Calculated properties

At the r2SCAN+U with the gap of HSE06, with independent particles level, BiMn2O2(PO4) in Pnma, #62 shows a film k at 365 nm of 0.00 and a refractive index n of the film at 365 nm of 2.04.